Computed values

1. Mg2HgCdS4 in I-42m, (110) surface, ending in Mg2S2 over HgCdS2, from the bulk band edges: DFT (r2SCAN) surface ionization potential (IP) 6.18 eV
2. monoclinic TiGe2O6 in C2/c, #15, (110) face: DFT (r2SCAN) surface ionization potential (IP) 7.91 eV
3. CrSCl, atomically thin sheet, parallel bilayer, Cl-on-Cr stacking: rVV10 (remark: doubtful) ionization potential (IP) 6.44 eV
4. monoclinic RhSi3P3 in P2_1, #4, (100) face, top layer Si, then P, P, Si and Si, from the bulk band edges: hybrid DFT (HSE06) surface ionization potential (IP) 5.72 eV
5. LaAlH6 in R-3m, (01-12) surface, ending in H over 2 H, from the bulk band edges: DFT (r2SCAN) surface ionization potential (IP) 6.16 eV
6. InGa3Se4, atomically thin sheet: HISS (remark: doubtful) ionization potential (IP) 6.67 eV
7. rhombohedral SnGeO3 in R-3, #148, (0001) face: r2SCAN+rVV10 surface ionization potential (IP) 5.35 eV
8. rhombohedral InNbO3 in R-3, #148, atomically thin sheet, layer number N = 1: hybrid DFT (HSE06) surface ionization potential (IP) 6.11 eV